[DFT-r2SCAN] K3Ag2F6 in I4/mmm: E_hull = 37 meV per atom, cohesive energy = 3.41 eV/atom, electronic DOS g(E_F) = 0.18 per eV per atom, Sommerfeld parameter γ from the bare DOS at E_F = 4.7 mJ/(mol K²), mass per unit volume = 3.84 g/cm^3
[DFT-r2SCAN] Ba2CaPt4Ga3 in P-4m2, No. 115: E_hull = 87 meV per atom, cohesive energy = 4.61 eV/atom, electronic DOS g(E_F) = 0.51 per eV per atom, Sommerfeld parameter γ from the bare DOS at E_F = 12.1 mJ/(mol K²), mass per unit volume = 9.69 g/cm^3, DFT+SOC formation energy = -0.836 eV/atom